First-principles data

Q: What does r2SCAN give for CaLa3Ni (C2/m)?
A: The first-neighbor distance r(Ni–Ni) is 2.55 Å, the distance between the nearest lanthanum and nickel atoms is 2.86 Å and the distance between the nearest calcium and lanthanum atoms is 3.71 Å.

Q: What does r2SCAN give for RaCeO3 (Imma)?
A: The Bader volume averaged over Ra sites is 27.5 Å^3, the Bader volume averaged over Ce sites is 15.4 Å^3 and the Bader volume averaged over O sites is 15.3 Å^3.

Task: estimate the r²SCAN+rVV10 result for KSn3As3 (Pnma).
Answer: volume per atom 29 Å³/atom

Task: estimate the r²SCAN+D3(BJ) result for Zr3PtSe8 (P-3m1).
Answer: wavenumber of the lowest-lying optical phonon at the Brillouin zone centre (negative if imaginary) 17.56 cm^-1

Task: estimate the r2SCAN result for BaHgF6 (R-3m).
Answer: distance between the nearest mercury and fluorine atoms 2.08 Å and distance between the nearest barium and fluorine atoms 2.82 Å

Task: estimate the r2SCAN result for ZnBe2Cl6 (C2/c).
Answer: n-type DOS effective mass 0.80 m_0, 300 K effective density of conduction-band states N_C 1.8e+19 per cm³, splitting between the lowest and second-lowest conduction bands 0.84 eV, effective mass (holes) 4.4 m_0, m*_DOS,h 10 m_0 and valence band effective density of states N_v at room temperature 7.9e+20 per cm³

Task: estimate the r²SCAN+rVV10 and r²SCAN result for TlSmTe2 (R-3m).
Answer: average energy of the polar longitudinal-optic modes 16 meV

Task: estimate the r2SCAN result for a (310) slab of AgMn4O8 (I4/m) (O termination above 2 O).
Answer: site-projected magnetic moment of the outermost Mn atoms 2.39 Bohr magnetons

Task: estimate the r2SCAN result for crawfordite (Na3Sr(CO3)(PO4)).
Answer: Raman shift Δν̃ of the most intense peak 946 cm^-1, area % of the strongest Raman peak 26, absolute Raman efficiency of the dominant peak 25 ×10⁻⁹ per cm per sr, spectrally integrated Raman efficiency (all bands) 95 ×10⁻⁹ per cm per sr and average electronic contribution to the dielectric constant 2.42

Q: What does r²SCAN+rVV10 with HSE06 band edges give for Cmc21 HfGeTe4(010) on F-43m BP(110)?
A: The valence-band edge of HfGeTe4 above that of BP is 0.71 eV and the conduction-band edge of HfGeTe4 above that of BP is -0.59 eV.

Task: estimate the r2SCAN result for a (111) slab of HfRuSb (F-43m) (Sb termination above Ru).
Answer: E_vac − E_F 5.0 eV

Q: What does r²SCAN+SOC give for hole transport in W2MoS6 (P3m1) (remark: The undoped crystal's own electrons and holes change the coefficient by 10 μV/K or more up to 10¹⁸ per cm³ at 900 K, and the second set's often at heavier doping and lower temperature too. Those values hang on the gap, and on giving electrons and holes the same relaxation time. r2SCAN usually makes a gap too narrow. HSE06 gives these bands a gap of 1.35 eV)?
A: The Seebeck coefficient at 600 K and a carrier concentration of 1e+18 cm⁻³ is 542 uV/K, the Seebeck coefficient at 600 K and a carrier concentration of 1e+19 cm⁻³ is 344 uV/K, the Seebeck coefficient at 600 K and a carrier concentration of 1e+20 cm⁻³ is 157 uV/K and the Seebeck coefficient at 600 K and a carrier concentration of 1e+21 cm⁻³ is 64 uV/K.